{"compound": "tetragonal SrCoPd intermetallic", "space_group": "P4/nmm, no. 129", "method": "r2SCAN", "conventional cell volume [Å³]": 135.1, "number of formula units Z": 2}
{"compound": "trigonal LiLa3I4 (lithium lanthanum iodide)", "space_group": "P3m1, no. 156", "method": "r2SCAN+rVV10", "conventional cell volume [Å³]": 499.0, "number of formula units Z": 2}
{"compound": "cubic SnS2 (tin sulfide)", "space_group": "Fd-3m, no. 227", "method": "PBE", "conventional cell volume [Å³]": 1175, "number of atoms in the cell": 48, "volume per atom [Å³]": 24.47}
{"compound": "hexagonal ErCl2 (erbium chloride)", "space_group": "P63/mmc, no. 194", "method": "vdW-DF-cx", "conventional cell volume [Å³]": 148.0, "number of atoms in the cell": 6}
{"compound": "trigonal Ba3Ga3Ge2O14Sb", "space_group": "P321, no. 150", "method": "r2SCAN", "conventional cell volume (Z = 1) [Å³]": 336.0}
{"compound": "trigonal CaZn2P2 (calcium zinc phosphide)", "space_group": "P-3m1, no. 164", "method": "optB88-vdW", "conventional cell volume [Å³]": 96.15, "number of atoms in the cell": 5}
{"compound": "Pd6In2Si", "space_group": "P-62m", "method": "r2SCAN", "conventional cell volume (Z = 1) [Å³]": 144.3}
{"compound": "Ti4AuTl3", "space_group": "P4/mmm", "method": "r2SCAN+SOC", "conventional cell volume [Å³]": 150.0, "number of atoms in the cell": 8, "volume per atom [Å³]": 18.74}
{"compound": "tetragonal As4In12Mg5P20Si5Tl2", "space_group": "I-4, no. 82", "method": "r2SCAN", "conventional cell volume [Å³]": 2320, "number of atoms in the cell": 96}
{"compound": "beta-Br2Sr", "space_group": "Fm-3m, no. 225", "method": "PW91", "conventional cell volume (12 atoms) [Å³]": 413.6}
{"compound": "Ag2CuRu", "space_group": "P3m1", "method": "PBEsol", "conventional cell volume [Å³]": 58.08, "number of atoms in the cell": 4}
{"compound": "orthorhombic Hf2SnVO8 (hafnium tin vanadium oxide)", "space_group": "Cmm2, no. 35", "method": "PET-OMat-S (machine-learned potential)", "conventional cell volume [Å³]": 290.2, "number of formula units Z": 2}
{"compound": "monoclinic BrO2SbSr", "space_group": "P21/m, no. 11", "method": "HSE06", "conventional cell volume [Å³]": 226.4, "number of atoms in the cell": 10}
{"compound": "cubic CTi2", "method": "SevenNet-0 (machine-learned potential)", "conventional cell volume [Å³]": 643.7, "number of atoms in the cell": 48}
{"compound": "trigonal ZnHfN2 (zinc hafnium nitride)", "space_group": "P3m1, no. 156", "method": "LDA", "conventional cell volume (Z = 1) [Å³]": 46.02, "volume per atom [Å³]": 11.51}
{"compound": "orthorhombic Ta6CrOsRu4 intermetallic", "space_group": "Immm, no. 71", "method": "PBEsol", "conventional cell volume [Å³]": 367.4, "number of formula units Z": 2}